We ran HSE06 on Pb3CuSbSe5 [#156] and found that its total magnetic moment per atom is 0.00 μ_B/atom.
We ran r2SCAN on La4IrSi3 [Pmm2] and found that its total magnetic moment per atom is 0.14 μ_B/atom.